Calculated properties

At the DFT (r2SCAN) level, BaAuSi [Immm] shows a volume of the conventional unit cell of 331.2 Å³, a number of atoms in the cell of 12 and a volume per atom of 27.60 Å³.